DFT results

Y2CSe in R-3m, no. 166, 600 K
functional: r²SCAN
lattice thermal conductivity (a): 4.4 W/(m K)
lattice thermal conductivity (b): 4.4 W/(m K)
lattice thermal conductivity (c): 4.5 W/(m K)

Li8GeO6 in P6_3cm, no. 185, 600 K
functional: r²SCAN
lattice thermal conductivity: 3.8 W/(m K)
isotopically pure lattice thermal conductivity: 3.9 W/(m K)
lattice thermal conductivity in 100 nm grains: 3.3 W/(m K)
lattice thermal diffusivity: 0.94 mm²/s
isochoric heat capacity: 4.07 MJ/(m³ K)
heat capacity weighted anharmonic linewidth percent of frequency: 6.1

Bi4Te3S3 in R3m, no. 160, 300 K
functional: r2SCAN+rVV10
lattice thermal conductivity: 1.6 W/(m K)
isotopically pure lattice thermal conductivity: 1.6 W/(m K)
lattice thermal conductivity in 100 nm grains: 1.2 W/(m K)
lattice thermal diffusivity: 1.2 mm²/s
isochoric heat capacity: 1.33 MJ/(m³ K)
heat capacity weighted anharmonic linewidth percent of frequency: 4.3

Ga2SeS2 in Imm2, no. 44, 600 K
functional: r²SCAN
lattice thermal conductivity: 4.7 W/(m K)
isotopically pure lattice thermal conductivity: 4.7 W/(m K)
lattice thermal conductivity in 100 nm grains: 3.3 W/(m K)
lattice thermal diffusivity: 2.7 mm²/s
isochoric heat capacity: 1.76 MJ/(m³ K)
heat capacity weighted anharmonic linewidth percent of frequency: 2.2

K3Fe2Se4 in Pnma, no. 62, 300 K
functional: r2SCAN+rVV10
lattice thermal conductivity: 0.70 W/(m K)
isotopically pure lattice thermal conductivity: 0.71 W/(m K)
lattice thermal conductivity in 100 nm grains: 0.60 W/(m K)
lattice thermal diffusivity: 0.48 mm²/s
isochoric heat capacity: 1.45 MJ/(m³ K)
heat capacity weighted anharmonic linewidth percent of frequency: 3.0

Mg3WN4 in Pmn21, at 600 K
functional: r²SCAN
lattice thermal conductivity (a): 17 W/(m K)
lattice thermal conductivity (b): 14 W/(m K)
lattice thermal conductivity (c): 19 W/(m K)